At the r2SCAN+SOC level, Hf3TiCN3 in Pmmm shows a unit cell volume (Z = 1) of 90.87 Å³.

According to DFT (r2SCAN), AgAsOF4 in P21/c has a unit cell volume (28 atoms) of 365.1 Å³.

At the PET-MAD-S 1.6 (machine-learned potential) level, Hf3Ti5Zn2 in Amm2 shows a unit cell volume of 364.1 Å³, a number of formula units Z of 2 and a volume per atom of 18.20 Å³.

According to DFT (PBEsol), Na2SiN2 in C2/m has a unit cell volume of 153.8 Å³ and a number of atoms in the cell of 10.

At the DFT (PBE) level, the tantalum osmium phosphide TaOsP in Pnma shows a unit cell volume of 172.9 Å³, a number of formula units Z of 4 and a volume per atom of 14.41 Å³.

At the DFT (PBEsol) level, intermetallic Ni2In3 in P-3m1 shows a unit cell volume of 86.22 Å³ and a number of formula units Z of 1.

At the DFT (PBEsol) level, intermetallic Zn4Ga5Al2 in C2/m shows a unit cell volume (22 atoms) of 365.8 Å³.

According to optB86b-vdW, Zn2PbSn in Pm has a unit cell volume of 89.69 Å³ and a number of atoms in the cell of 4.

At the r2SCAN+D3(BJ) level, Bi3AsSe3Te3 in R3m shows a unit cell volume (hexagonal axes, 30 atoms) of 904.1 Å³ and a volume per atom of 30.14 Å³.

According to r2SCAN+D3, alpha-MoO3 (remark: D3 may have made this false) has a unit cell volume (Z = 4) of 200.6 Å³ and a volume per atom of 12.54 Å³.

According to DFT (r2SCAN), intermetallic Zr2CrAg in P4/nmm has a unit cell volume of 1534 Å³ and a number of formula units Z of 20.

According to DFT (r2SCAN), the lanthanum palladium gallium silicide LaPdGa2Si in Imm2 has a unit cell volume of 189.8 Å³ and a number of formula units Z of 2.

At the DFT (r2SCAN) level, Li2BeSnS4 in I-4 shows a unit cell volume of 316.2 Å³ and a number of formula units Z of 2.

At the revPBE+D3 level, Sr3Cu2Sc2O5S2 in I4/mmm shows a unit cell volume (28 atoms) of 419.4 Å³ and a volume per atom of 14.98 Å³.

According to MACE-MPA-0 (machine-learned potential), Pb3MgTeSSe2 in C2/m has a unit cell volume of 915.1 Å³ and a number of atoms in the cell of 32.

At the DFT (PBEsol) level, TaSi3C4 in P3m1 shows a unit cell volume (Z = 1) of 89.87 Å³.